First-principles data

- Nb2Tc3Fe [P4/mmm]: r²SCAN net magnetization 0.6 μB/atom
- Zr<sub>3</sub>Nb<sub>2</sub>BeGe<sub>3</sub> [P6<sub>3</sub>/mcm, hexagonal]: r²SCAN net magnetization 0.0 μB/atom
- CoFeF<sub>7</sub> [P-1, triclinic]: r²SCAN net magnetization 0.0 μB/atom
- CaSnSe<sub>2</sub> [R-3m, rhombohedral]: r²SCAN net magnetization 0.0 μB/atom
- U<sub>4</sub>Al<sub>13</sub> [Im-3m, cubic]: GGA-PBE net magnetization 0.0 μB/atom
- Hf(SeO<sub>3</sub>)<sub>2</sub> [Pnnm, orthorhombic]: r²SCAN net magnetization 0.0 μB/atom
- RhB [P6<sub>3</sub>/mmc, hexagonal]: GGA-PBE net magnetization 0.0 μB/atom
- Rb2Li2SnO4 [C2/m]: r²SCAN net magnetization 0.0 μB/atom
- Ag<sub>2</sub>HgI<sub>4</sub> [I-42m, tetragonal]: r2SCAN+rVV10 net magnetization 0.0 μB/atom
- LiReO<sub>4</sub> [P2/c, monoclinic]: r²SCAN net magnetization 0.0 μB/atom
- HoAu<sub>3</sub> [C2/m, monoclinic]: r²SCAN (remark: 4f moments left out) net magnetization 0.0 μB/atom
- ScTiSe<sub>2</sub> [P-3m1, trigonal]: r²SCAN net magnetization 0.0 μB/atom